Computed values

r²SCAN with HSE06 band edges run on Y2ZnO4 in C2/m, Zn on the Y site (Zn_Y), 4i site at (0.11, 0, 0.45), under the growth conditions most favorable for the defect finished: formation energy with Fermi level in mid gap = 0.77 eV
r²SCAN with HSE06 band edges run on Ge7Si9 in Pm, Al on Ge's site, site 1a at 0.63 0 0.63, in the growth that favours it most finished: formation energy with Fermi level in mid gap = 0.27 eV
r²SCAN with HSE06 band edges run on CdZnS2 in P-4m2, Al substitutional on Zn (Al_Zn), optimal growth conditions for forming the defect (remark: further charges may be stable) finished: formation energy with Fermi level in mid gap = -0.55 eV
r²SCAN+rVV10 with HSE06 band edges run on Ba3InSe4Br in I4/mcm, F substitutional on Se (F_Se), optimal growth conditions for forming the defect (remark: further charges may be stable) finished: formation energy with Fermi level in mid gap = 1.36 eV
r²SCAN with HSE06 band edges run on SrS3 in P-421m, Sr vacancy defect (Vac_Sr), optimal growth conditions for forming the defect (remark: further charges may be stable) finished: formation energy with Fermi level in mid gap = 0.43 eV
r²SCAN with HSE06 band edges run on YOF in P21/c, O self-interstitial (O_i), optimal growth conditions for forming the defect finished: formation energy with Fermi level in mid gap = 0.07 eV
r²SCAN with HSE06 band edges run on rhombohedral LaOF in R-3m, S substitutional on F (S_F), optimal growth conditions for forming the defect (remark: further charges may be stable) finished: formation energy with Fermi level in mid gap = 1.79 eV
r²SCAN with HSE06 band edges run on BaSm2PtO5 in P4/mbm, interstitial H (H_i), optimal growth conditions for forming the defect (remark: further charges may be stable) finished: formation energy with Fermi level in mid gap = 1.38 eV
r²SCAN with HSE06 band edges run on KNa2O(OH) in I4mm, O vacancy defect (Vac_O), Wyckoff 2a (0, 0, 0.36), at the chemical potential limit that most favors the defect (remark: further charges may be stable) finished: formation energy with Fermi level in mid gap = 0.66 eV
r²SCAN with HSE06 band edges run on BaPd2S4 in P21/m, F substitutional on S (F_S), 2e site at (0.8, 0.25, 0.51), most favorable growth conditions for the defect finished: formation energy with Fermi level in mid gap = 1.60 eV
r²SCAN with HSE06 band edges run on 6H-ZnS, Cu substitutional on Zn (Cu_Zn), 2b position, (x, y, z) = (1/3, 2/3, 0.83), growth chemical potentials giving the defect its lowest E_form (remark: further charges may be stable) finished: formation energy with Fermi level in mid gap = 0.04 eV
r²SCAN+rVV10 with HSE06 band edges run on BaIn2Se4 in Fddd, Se on the In site (Se_In), 32h position, fractional coordinates 0.09, 0.3, 0.25, optimal growth conditions for forming this defect (remark: further charges may be stable) finished: formation energy with Fermi level in mid gap = 1.35 eV
r²SCAN with HSE06 band edges run on Ag2(NO3)Br in Pnma, O vacancy defect (Vac_O), position 8d, fractional coordinates 0.07, 0.04, 0.62, host decomposition products as chemical reservoirs (remark: further charges may be stable; By its imaginary polar vibration the perfect crystal would distort at 0 K, and these numbers are for the undistorted form) finished: formation energy with Fermi level in mid gap = 0.90 eV
r²SCAN with HSE06 band edges run on palmierite (K2Pb(SO4)2), Cl substitutional on O (Cl_O), 6c site at fractional coordinates (0, 0, 0.33), growth optimized for forming this defect finished: formation energy with Fermi level in mid gap = 2.04 eV
r²SCAN with HSE06 band edges run on TbErAg2Se4 in Cmm2, interstitial H, in the growth that favours it most (remark: further charges may be stable) finished: formation energy with Fermi level in mid gap = 1.97 eV
r²SCAN+rVV10 with HSE06 band edges run on C10H8Dy2N4O14S in C2/c, Cl substitutional on O (Cl_O), 8f (0.24, 0.4, 0.68), at equilibrium with the competing phases the host would decompose into (remark: further charges may be stable) finished: formation energy with Fermi level in mid gap = 1.56 eV